At the PBE0@PBE level, tetragonal Zn2SSe (#115) shows a calculated smallest direct gap of 3.511 eV.
At the DFT-HSE06 level, a sheet of CdF2 (two layers, turned 180°, F over F) shows a calculated smallest direct gap of 5.656 eV.
According to DFT-PBEsol, monoclinic SnZnGe2N4 (#8) has a calculated smallest direct gap of 0.805 eV.
According to r2SCAN+D4, Au5HCl4 (I4/mmm) has a calculated smallest direct gap of 0.217 eV.
According to DFT-HSE06, a nanosheet of Cd2AsBr (two monolayers stacked with a 180° twist, cadmium above cadmium) has a calculated smallest direct gap of 0.260 eV.
Experimentally, unstrained MgO (rock salt, Fm-3m) has a band gap of 7.7 eV. According to PBE+D3(BJ), B1 magnesium oxide ((001) in-plane biaxial strain of -1%) has a calculated smallest direct gap of 4.919 eV.
According to HSE03, trigonal Sn3Si (#156) (remark: doubtful: the step to a band edge, which was taken from another method's bands, may not hold here) has a calculated smallest direct gap of 0.275 eV.
As measured, unstrained SrS (NaCl type, Fm-3m) has a smallest direct gap of 4.83 eV (single crystal, 2 K, direct gap at X point). According to DFT-PBEsol, rock-salt SrS (Fm-3m) (-1.2% uniaxial strain along [111]) has a calculated smallest direct gap of 2.721 eV.